First-principles data

We ran HSE12s on Co3CuNi [Cm, #8] and found that its density of states within about 0.4 eV of the Fermi energy is 0.251 states/eV per atom, its spin polarization near the Fermi level is -12.95 %, its largest atomic spin magnetic moment is 2.514 μB and its energy of mixing ΔE_mix (reference states: Co4Ni and Cu4Ni, both in space group I4/m) is -105.1 meV per atom. We ran r2SCAN on CoCr2Se3S [Cm] and found that its rms vibrational amplitude of Co in the a direction at 298 K is 0.104 Å, its rms displacement of Co along the b axis at 298 K is 0.112 Å, its root-mean-square displacement of cobalt along the c axis at 298 K is 0.096 Å, its rms vibrational amplitude of Cr in the a direction at 298 K is 0.082 Å, its rms displacement of Cr along the b axis at 298 K is 0.075 Å and its root-mean-square displacement of chromium along the c axis at 298 K is 0.078 Å. When C13H21NO2 [P-1] is calculated with r2SCAN+rVV10, the N 2p orbital occupancy per atom is 4.0 and the band center ε_2p − E_VBM of occupied N states is -6.76 eV. When a V_Mg center in ordered Mg0.5Zn0.5Se [Pna21, #33] is calculated with r2SCAN+rVV10 with HSE06 band edges, the zero-phonon line energy E_ZPL for capture of an electron by the defect with charge -1 is 1.55 eV, the E_rel (e⁻ capture at q = -1) is 0.42 eV, the average phonon energy for electron capture in charge state -1 is 24 meV, the lower bound on the Huang–Rhys factor S for electron capture in charge state -1 is 17.3, the classical activation energy for non-radiative electron capture by a centre of charge -1 is 0.77 eV and the peak photon energy emitted if electron capture by the -1 charge state is radiative is 1.13 eV.